First-principles data

We ran DFT-r2SCAN on CaSiAs2 in I-42d and found that its net magnetic moment is 0.00 μB/formula unit. When ScTi3C3N in R3m is calculated with DFT-r2SCAN, the total spin moment per formula unit is 0.00 μB. When HfV3O8 in Immm is calculated with DFT-PBEsol (remark: another spin order may be lower), the magnetic moment is 3.0 μB/formula unit. We ran DFT-PBEsol on YTa2N4 in Cmcm and found that its total spin moment per formula unit is 0.00 μB. We ran DFT-r2SCAN on Fe2AlSn in Fm-3m and found that its magnetic moment is 0.00 μB per formula unit. When Sc3BN in R-3m is calculated with DFT-r2SCAN (remark: the magnetic order is undecided), the net magnetic moment is 0.16 μB/formula unit. When Zr2SnSi3O12 in I4_1/amd is calculated with DFT-r2SCAN, the net moment per formula unit is 0.00 μB. When Pt2Ga2Al in P-3m1 is calculated with DFT-r2SCAN, the total spin moment is 0.00 μB/formula unit. When Ca2La3Ge3 in P6_3/mcm is calculated with DFT-PBEsol, the total magnetic moment is 0.6 μB per formula unit. When Co3NiAl4 in Im-3m is calculated with DFT-r2SCAN (remark: another spin order may be lower), the magnetic moment is 1.66 μB/formula unit. We ran DFT-r2SCAN on rutile TiO2 and found that its magnetic moment per formula unit is 0.00 μB. When CoWN2 in Cmcm is calculated with DFT-r2SCAN, the net moment is 0.00 μB/formula unit. We ran DFT-PBE on Ba2CoVO6 in Pmm2 (remark: another spin order may be lower) and found that its total spin moment per formula unit is 3.01 μB. We ran r2SCAN+rVV10 on Sr3Hg3Bi4 in I-43d and found that its net magnetic moment is 0.00 μB/formula unit. We ran DFT-r2SCAN on Ag3In in P6_3/mmc and found that its total magnetic moment per formula unit is 0.00 μB. We ran DFT-r2SCAN on GaTaO4 in P2_12_12 and found that its total magnetic moment is 0.00 μB per formula unit.